Computed values

Formula; Symmetry; System; Theory; Remark; Result; experiment
K2CuP; Cmcm, orthorhombic; -; r2SCAN+rVV10; -; "energy above hull 0.0 meV/atom; cohesive energy 2.81 eV/atom; density 2.82 g/cm³"; -
ZrMnSi; Pnma; double counting: fixed, kelvin: 600; PBEsol+DMFT at 600 K with a fixed double counting; -; "magnetic ions' share of the states at the poorer edge of the gap by DMFT, taken as 0 if there is no gap or a wide band sets it 0.00 %; mean lasting moment of the Mn atoms by DMFT 2.30 μB"; -
Au2SiBi; R-3m, rhombohedral; -; DFT-r2SCAN; -; "plasma frequency 8.11 eV; rms Fermi velocity 11.6 ×10⁵ m/s; resistivity times mean free path 9.00 ×10⁻¹⁶ Ω m²; lowest plasma frequency 7.54 eV; highest plasma frequency 8.38 eV; resistivity times mean free path along best axis 8.59 ×10⁻¹⁶ Ω m²"; -
Mn4AlSnC2; P-6m2, hexagonal; -; DFT-r2SCAN; -; density 6.53 g/cm³; -
BAs; -; Zr migration by the interstitial mechanism, zinc-blende, charge 0; DFT-r2SCAN; this method missed its lab check; migration barrier (in all three dimensions) 2.27 eV; -
Sr2Eu2In2N; I4_1/amd, tetragonal; -; r2SCAN+rVV10; -; "largest atomic moment 6.58 μB; magnetisation 0.00 T; size of the spin polarisation at Fermi level 0.00 %; lead of parallel spins over the best other order -16 meV per magnetic atom"; -
Li2YScTe4; Imma; -; DFT-PBEsol; -; energy relative to the P2/m order -0.375 meV/atom; -
Ca3Mn2Ir2O12; P1, triclinic; -; DFT-r2SCAN; -; "largest atomic moment 2.59 μB; magnetisation 0.11 T; size of the spin polarisation at Fermi level 100 %; lead of parallel spins over the best other order -34 meV per magnetic atom"; -
Re2P/β-Ga2O3(010) interface; -; -; r2SCAN with HSE06 band edges; this method failed its lab check; "electron barrier 0.45 eV; hole barrier 3.73 eV"; -
CsCaBr2Cl; Cmmm, orthorhombic; -; DFT-r2SCAN; -; formation energy -2.45 eV per atom; -
K5ThF9; Cmc2_1, orthorhombic; -; r2SCAN shifted to the HSE06 gap; -; "refractive index at long wavelengths 1.44; electronic permittivity 2.08; refractive index at 589 nm 1.45; birefringence at long wavelengths 0.005; birefringence at 589 nm 0.006; Abbe number 95"; K5ThF9 (phase not stated): refractive index 1.397 (at 589 nm, least principal value)
TeI4; I4_1/amd, tetragonal; -; optB88-vdW; -; formation energy -0.10 eV per atom; TeI4 (phase not stated): formation enthalpy -42 kJ/mol (298 K, e.m.f. of galvanic cells)